r2SCAN+U run on Na2RaU2O7 (I4/mmm) finished: electron effective mass mn* (density of states) = 13 m0, effective density of states for electrons at T = 300 K = 1.2e+21 cm^-3, energy of the next same-spin conduction band above the lowest conduction band = 0.00 eV, hole DOS mass mdh = 38 m0, hole effective density of states (Nv) at 300 K = 5.8e+21 cm^-3, energy offset ΔE to the next same-spin valence band = 0.00 eV
r²SCAN run on GdSiO3(OH) (P21/c, No. 14) finished: electron effective mass mn* (density of states) = 49 m0, effective density of states for electrons at T = 300 K = 8.7e+21 cm^-3, energy of the next same-spin conduction band above the lowest conduction band = 0.00 eV, effective mass of holes = 2.5 m0, hole DOS mass mdh = 6.1 m0, hole effective density of states (Nv) at 300 K = 3.8e+20 cm^-3
r²SCAN run on AgHg4F10 (C2/m, No. 12) finished: electron effective mass mn* (density of states) = 4.6 m0, effective density of states for electrons at T = 300 K = 2.5e+20 cm^-3, energy of the next same-spin conduction band above the lowest conduction band = 0.23 eV, effective mass of holes = 4.4 m0, hole DOS mass mdh = 7.2 m0, hole effective density of states (Nv) at 300 K = 4.9e+20 cm^-3
r²SCAN run on YbBeF4 (P21/c, No. 14) finished: electron effective mass mn* (density of states) = 0.55 m0, effective density of states for electrons at T = 300 K = 1e+19 cm^-3, E_CB2 − E_CB1 = 2.32 eV, energy spacing of the two uppermost valence bands = 0.00 eV
r²SCAN run on KLiN2H4S2O6 (P21, No. 4) finished: electron effective mass mn* (density of states) = 0.58 m0, effective density of states for electrons at T = 300 K = 1.1e+19 cm^-3, E_CB2 − E_CB1 = 1.63 eV, effective mass of holes = 16 m0, hole DOS mass mdh = 9.8 m0, hole effective density of states (Nv) at 300 K = 7.7e+20 cm^-3
r²SCAN run on K3Zn2F7 (I4/mmm, No. 139) finished: electron effective mass mn* (density of states) = 0.51 m0, effective density of states for electrons at T = 300 K = 9.2e+18 cm^-3, E_CB2 − E_CB1 = 1.50 eV, effective mass of holes = 1.6 m0, hole DOS mass mdh = 4.2 m0, hole effective density of states (Nv) at 300 K = 2.2e+20 cm^-3
r²SCAN run on CoS (P4/m, No. 83) finished: electron effective mass mn* (density of states) = 9.3 m0, effective density of states for electrons at T = 300 K = 7.1e+20 cm^-3, energy of the next same-spin conduction band above the lowest conduction band = 0.00 eV, effective mass of holes = 14 m0, hole DOS mass mdh = 15 m0, hole effective density of states (Nv) at 300 K = 1.5e+21 cm^-3
r2SCAN+rVV10 run on Cs2K2HgAs2 (R-3m, No. 166) finished: electron effective mass mn* (density of states) = 0.32 m0, effective density of states for electrons at T = 300 K = 4.5e+18 cm^-3, E_CB2 − E_CB1 = 1.42 eV, effective mass of holes = 1.5 m0, hole DOS mass mdh = 3.4 m0, hole effective density of states (Nv) at 300 K = 1.6e+20 cm^-3
r2SCAN+U run on MgNb4VO12 (P1, No. 1) finished: electron effective mass mn* (density of states) = 2.2 m0, effective density of states for electrons at T = 300 K = 8.1e+19 cm^-3, energy of the next same-spin conduction band above the lowest conduction band = 0.48 eV, effective mass of holes = 22 m0, hole DOS mass mdh = 11 m0, hole effective density of states (Nv) at 300 K = 9.2e+20 cm^-3
r2SCAN+rVV10 run on Ba5O4(OH)2 (P-3m1, No. 164) finished: electron effective mass mn* (density of states) = 2.0 m0, effective density of states for electrons at T = 300 K = 7.3e+19 cm^-3, E_CB2 − E_CB1 = 0.56 eV, effective mass of holes = 3.6 m0, hole DOS mass mdh = 6.8 m0, hole effective density of states (Nv) at 300 K = 4.4e+20 cm^-3
r2SCAN+rVV10 run on Sr3CaSe4 (P4/mmm, No. 123) finished: electron effective mass mn* (density of states) = 0.92 m0, effective density of states for electrons at T = 300 K = 2.2e+19 cm^-3, E_CB2 − E_CB1 = 0.00 eV, effective mass of holes = 0.82 m0, hole DOS mass mdh = 1.6 m0, hole effective density of states (Nv) at 300 K = 5.1e+19 cm^-3
r2SCAN+U run on BaFe(CO3)2 (P-1) finished: electron effective mass mn* (density of states) = 17 m0, effective density of states for electrons at T = 300 K = 1.8e+21 cm^-3, energy of the next same-spin conduction band above the lowest conduction band = 0.00 eV, effective mass of holes = 8.2 m0, hole DOS mass mdh = 9.0 m0, hole effective density of states (Nv) at 300 K = 6.8e+20 cm^-3
r²SCAN run on MgCd2PuO6 (R3, No. 146) finished: electron effective mass mn* (density of states) = 25 m0, effective density of states for electrons at T = 300 K = 3.1e+21 cm^-3, energy of the next same-spin conduction band above the lowest conduction band = 0.00 eV, spin splitting between the conduction band edges = 0.66 eV, effective mass of holes = 6.8 m0, hole DOS mass mdh = 11 m0
r²SCAN run on CdSiN2 (I-42d, No. 122) finished: electron effective mass mn* (density of states) = 0.32 m0, effective density of states for electrons at T = 300 K = 4.6e+18 cm^-3, E_CB2 − E_CB1 = 1.44 eV, effective mass of holes = 1.2 m0, hole DOS mass mdh = 2.8 m0, hole effective density of states (Nv) at 300 K = 1.2e+20 cm^-3
r2SCAN+rVV10 run on GeAs2Se4 (R-3m, No. 166) finished: electron effective mass mn* (density of states) = 0.50 m0, effective density of states for electrons at T = 300 K = 8.9e+18 cm^-3, E_CB2 − E_CB1 = 0.23 eV, effective mass of holes = 0.33 m0, hole DOS mass mdh = 1.7 m0, hole effective density of states (Nv) at 300 K = 5.7e+19 cm^-3
r2SCAN+rVV10 run on Sr(NH3)2Cl2 (C2/m, No. 12) finished: electron effective mass mn* (density of states) = 0.47 m0, effective density of states for electrons at T = 300 K = 8.2e+18 cm^-3, E_CB2 − E_CB1 = 1.14 eV, effective mass of holes = 3.1 m0, hole DOS mass mdh = 4.7 m0, hole effective density of states (Nv) at 300 K = 2.5e+20 cm^-3
r²SCAN run on K2HgF4 (Fdd2, No. 43) finished: electron effective mass mn* (density of states) = 0.68 m0, effective density of states for electrons at T = 300 K = 1.4e+19 cm^-3, E_CB2 − E_CB1 = 1.98 eV, effective mass of holes = 5.5 m0, hole DOS mass mdh = 19 m0, hole effective density of states (Nv) at 300 K = 2.1e+21 cm^-3
r²SCAN run on ReAlSi (P4/nmm, No. 129) finished: electron effective mass mn* (density of states) = 1.6 m0, effective density of states for electrons at T = 300 K = 5.3e+19 cm^-3, E_CB2 − E_CB1 = 1.41 eV, effective mass of holes = 0.38 m0, hole DOS mass mdh = 0.97 m0, hole effective density of states (Nv) at 300 K = 2.4e+19 cm^-3
r2SCAN+rVV10 run on Fr2LiAcBr6 (Fm-3m, No. 225) finished: electron effective mass mn* (density of states) = 0.32 m0, effective density of states for electrons at T = 300 K = 4.5e+18 cm^-3, E_CB2 − E_CB1 = 0.25 eV, effective mass of holes = 1.9 m0, hole DOS mass mdh = 7.6 m0, hole effective density of states (Nv) at 300 K = 5.3e+20 cm^-3
r²SCAN run on A-type Y2O3 (P-3m1, No. 164) finished: electron effective mass mn* (density of states) = 1.3 m0, effective density of states for electrons at T = 300 K = 3.8e+19 cm^-3, E_CB2 − E_CB1 = 1.53 eV, effective mass of holes = 1.2 m0, hole DOS mass mdh = 1.2 m0, hole effective density of states (Nv) at 300 K = 3.3e+19 cm^-3
r2SCAN+rVV10 run on K2NpGeS4 (P2/m, No. 10) finished: electron effective mass mn* (density of states) = 15 m0, effective density of states for electrons at T = 300 K = 1.4e+21 cm^-3, energy of the next same-spin conduction band above the lowest conduction band = 0.00 eV, effective mass of holes = 1.0 m0, hole DOS mass mdh = 2.3 m0, hole effective density of states (Nv) at 300 K = 8.9e+19 cm^-3
r²SCAN run on Ag5Cu3HP4O16 (C2/c, No. 15) finished: electron effective mass mn* (density of states) = 9.5 m0, effective density of states for electrons at T = 300 K = 7.4e+20 cm^-3, energy of the next same-spin conduction band above the lowest conduction band = 0.00 eV, spin splitting between the conduction band edges = 0.33 eV, effective mass of holes = 3.5 m0, hole DOS mass mdh = 4.8 m0
r2SCAN+U+rVV10 run on Tl2MoI2Cl4 (C2/m, No. 12) finished: electron effective mass mn* (density of states) = 2.9 m0, effective density of states for electrons at T = 300 K = 1.3e+20 cm^-3, energy of the next same-spin conduction band above the lowest conduction band = 1.17 eV, effective mass of holes = 1.0 m0, hole DOS mass mdh = 2.1 m0, hole effective density of states (Nv) at 300 K = 7.5e+19 cm^-3
r²SCAN run on CoPTe (Pca21) finished: electron effective mass mn* (density of states) = 1.8 m0, effective density of states for electrons at T = 300 K = 6.2e+19 cm^-3, E_CB2 − E_CB1 = 0.06 eV, effective mass of holes = 0.41 m0, hole DOS mass mdh = 1.1 m0, hole effective density of states (Nv) at 300 K = 2.7e+19 cm^-3